First-principles data

Compound; Space group; Case; Theory; Remark; Result; lab value
SrZn2MnF8; I-4; -; r2SCAN+U; -; "electron mass m* in the basal (ab) plane 0.50 m₀; conduction-band effective mass along c 0.53 m₀"; -
SnGaZnSb₃ (100) surface; Imm2; 8.8 Å film; DFT (PBEsol); -; "⟨dNN⟩ 2.684 Å; distance between the top and bottom atomic planes of the slab 7.532 Å; minimum interatomic distance 2.626 Å"; -
ZnCuBa₂Ge₂; P6̄m2; -; rSCAN; doubtful: it includes the strain energy of another functional's geometry; E_f -0.5 eV atom⁻¹; -
TaSnS4; P21/m; sheet, 1 layer; r2SCAN+rVV10; -; cleaving energy 0.3 J/m^2; -
ordered Mg₀.₈₇₅Zn₀.₁₂₅O; R3̄m; -; DFT (r2SCAN); -; "mean κ_lat (T = 300 K) 18.34 W m-1 K-1; phonon thermal conductivity κph in the plane normal to c at 300 K 21.80 W m-1 K-1; c-axis lattice thermal conductivity at 300 K 11.42 W m-1 K-1; average lattice thermal conductivity of the isotopically pure crystal at 300 K 19.59 W m-1 K-1"; -
ordered CoSe₀.₅S₀.₅; P2; -; r2SCAN+rVV10; -; "elastic tensor component C44 16.3 GPa; elastic tensor component C55 47.3 GPa; elastic tensor component C66 16.7 GPa; elastic tensor component C15 11.2 GPa; elastic tensor component C25 3.7 GPa; elastic tensor component C35 19.6 GPa"; -
m-ZrO₂; -; complex formed by Ta incorporated on the Zr sublattice and Sr incorporated on the Zr sublattice; PBE0; "the host may rearrange around Sr_Zr–Ta_Zr(+1); the host may rearrange around Sr_Zr(0)"; E_bind for Sr_Zr[0] + Ta_Zr[+1] ⇌ (Sr_Zr–Ta_Zr)[+1] (> 0 is attractive) 0.08 eV; -
wurtzite-derived BeSiN₂; -; hole-type charge carriers; r2SCAN + SOC; -; "thermopower at 900 K for a doping level of 1e+18 cm⁻³ 806 μV/K; thermopower at 900 K for a doping level of 1e+19 cm⁻³ 608 μV/K; thermopower at 900 K for a doping level of 1e+20 cm⁻³ 410 μV/K; thermopower at 900 K for a doping level of 1e+21 cm⁻³ 219 μV/K"; -
In₅Pd₃Ca₂; Cmc2₁; -; DFT (r2SCAN); -; "mean Bader charge on calcium atoms 1.38 e; mean Bader charge on palladium atoms -1.08 e; mean Bader charge on indium atoms 0.10 e"; -
TaCoSr₂O₆; Fm3̄m; Rb incorporated on the Sr sublattice, 1 in 8; DFT (r2SCAN); doubtful: the cells may be in different spin or electronic states, so their differences needn't come from the stated change; "unit-cell parameter a 7.915 Å; ⟨dNN⟩ (dopant site, 12-fold coordination) 2.879 Å; volumetric strain based on volume per atom 5.881 %"; -
V2MoSi; P42/mmc; (201) surface; DFT (r2SCAN); -; work function 4.4 eV; -
HgCdSe2; P3m1; -; r2SCAN+rVV10; -; "principal EFG component Vzz at the Cd site 0.84 ×10²¹ V/m²; Cd quadrupolar asymmetry parameter ηQ 0.00"; -
3R-MoSeS; R3m; -; r2SCAN + SOC; The undoped crystal's own electrons and holes change the coefficient by 10 μV/K or more up to 10¹⁸ per cm³ at 900 K, and the second set's often at heavier doping and lower temperature too. Those values hang on the gap, and on giving electrons and holes the same relaxation time. r2SCAN usually makes a gap too narrow. HSE06 gives these bands a gap of 1.33 eV; "thermopower S (undoped, T = 600 K) -105 μV/K; thermopower S (undoped, T = 900 K) -57 μV/K"; -
K2Ac2Hf3O10; I4/mmm; -; DFT (r2SCAN); -; "average Bader volume of K 20.4 Å³; average Bader volume of Ac 20.9 Å³; average Bader volume of Hf 10.0 Å³; average Bader volume of O 14.8 Å³"; -
Cr₃Cu₃Li₄Sb₂O₁₆; Cm; antimony-121 Mössbauer spectra; DFT (r2SCAN); -; average isomer shift relative to InSb 7.29 mm/s; -
Cu₂CeGe₂; I4/mmm; -; DFT (r2SCAN); -; "per-atom electron population of the occupied Ce(5d) states 2.3; mean energy of the filled cerium 5d states measured from the Fermi level -2.80 eV; per-atom electron population of the occupied Ce(4f) states 1.1; mean energy of the filled cerium 4f states measured from the Fermi level -0.49 eV; per-atom electron population of the occupied Cu(3d) states 9.7; mean energy of the filled copper 3d states measured from the Fermi level -3.49 eV"; -
ZrHf₂CN₂; P3m1; -; hybrid DFT (HSE06); -; calculated band gap 0.0 eV; -
Cu₂RuCa; R3m; -; r2SCAN+rVV10; -; V/N 19 Å³/atom; -
Sb on Ga2AsSb(110); -; -; r2SCAN with HSE06 band edges; "this method failed a lab check: a barrier's change between two contacts on one III–V crystal; this method failed a lab check: a barrier's change between two nitrides or other such compounds on Si or Ge"; "Schottky barrier height for electrons 0.18 eV; Schottky barrier height for holes 0.24 eV"; -
CsAu(NH3); C2/c; electrons; HSE06 + SOC; -; "peak relaxation-time-normalized power factor at 300 K 12 ×10¹⁰ W/(m K² s); peak relaxation-time-normalized power factor at 600 K 25 ×10¹⁰ W/(m K² s); peak relaxation-time-normalized power factor at 900 K 39 ×10¹⁰ W/(m K² s)"; -
zinc-blende InP; -; complex formed by a P-site vacancy and Cd incorporated on the In sublattice; hybrid DFT (HSE06); -; "E_bind for Cd_In[-1] + V_P[+3] ⇌ (Cd_In–V_P)[+2] (> 0 is attractive) 1.26 eV; E_bind for Cd_In[-1] + V_P[+1] ⇌ (Cd_In–V_P)[0] (> 0 is attractive) 0.79 eV"; -
Cs8Bi2Te; Immm; -; hybrid DFT (HSE06); -; "calculated direct gap Eg^dir 1.10 eV; bandgap calculated with spin–orbit coupling (SOC) 0.52 eV; calculated spin-orbit-corrected direct band-gap energy 0.76 eV"; -
Ti₂O₉P₂; P1̄; -; DFT (r2SCAN); -; "ΔE_hull 34 meV per atom; E_coh per atom 6.02 eV atom⁻¹; ρ 2.52 g/cm3"; -
Nb₃Ta₄; P6/mmm; -; HSE12; -; DOS within ~0.4 eV of EF 0.608 states/eV per atom; -
Zn₂V; Cmcm; -; DFT (r2SCAN); -; "plasma energy 3.38 eV; RMS Fermi velocity 4.17 ×10⁵ m/s; figure of merit ρ0λ 19.2 ×10⁻¹⁶ Ω m²; plasma frequency along the direction where it is lowest 2.39 eV; Drude plasma energy (maximum over directions) 4.06 eV; ρλ product along the best axis 13.0 ×10⁻¹⁶ Ω m²"; -
NaLiCdI4; P2/m; -; DFT (PBEsol); -; conduction-band effective mass 0.46 m₀; -
BaO₄; P2₁/c; -; hybrid DFT (HSE06); -; calculated band gap 2.3 eV; -
ordered InAl₀.₅Ga₀.₅BN₃; P1; at 3 GPa; DFT (PBEsol); -; V/N 11 Å³/atom; -
K₂Co₃V₂O₁₀H₂; C2/m; -; r2SCAN+U; -; net magnetization 0.0 μB per atom; -
NaTl-type InLi; -; -; BEEF-vdW; from a calculation that gave no moduli; "second-order elastic constant C11 29.0 GPa; second-order elastic constant C12 31.4 GPa; second-order elastic constant C13 31.4 GPa; second-order elastic constant C33 29.0 GPa; second-order elastic constant C44 20.2 GPa; second-order elastic constant C66 20.2 GPa"; C11 = 55.89 GPa (single crystal, 293 K, ultrasonic), C12 = 41.69 GPa (single crystal, 293 K, ultrasonic), C44 = 26.66 GPa (single crystal, 293 K, ultrasonic)
Y₂Si₄CN₆; P2₁/c; -; DFT (r2SCAN); -; "ΔE_hull 0.0 meV per atom; E_coh per atom 6.28 eV atom⁻¹; ρ 4.23 g/cm3"; density = 4.23 g/cm³ (X-ray density)
Mg₂Ba₃As₄; C2/m; -; SevenNet-l3i5 (machine-learned potential); -; E_f -1.0 eV atom⁻¹; -